Calculated properties

Formula  Space group  System  Functional  Remark  net magnetic moment μ [μB/atom]
Fr3CrF6  Fm-3m  -  r²SCAN+U  -  0.30
CoPd2  Immm  (001) surface, 4.0 Å film  PBEsol+SOC  -  0.97
cubic Laves phase PuPt2  -  -  r2SCAN  -  1.74
CePuH2Cl4  P-6m2  -  r²SCAN+rVV10  -  0.00
ZnMnSe2  I-42d  -  r2SCAN  -  0.00
Lu2O2Se  P-3m1  -  r2SCAN  -  0.00
Ca6Ni5O15  P21  -  r²SCAN+U  -  0.00
Fr3TiCl6  C2/c  -  r²SCAN+U+rVV10  -  0.10
Co5CuGa4 (110) surface  P4/mmm  4.0 Å film  r2SCAN  -  0.78
Fe8PdGa7Te8O48  C2  -  r2SCAN  the magnetic order is undecided  0.01
K2CoSi3O8  P1  -  r²SCAN+U  -  0.21
CeCoFe2O6  Pnn2  -  r²SCAN+U  -  0.30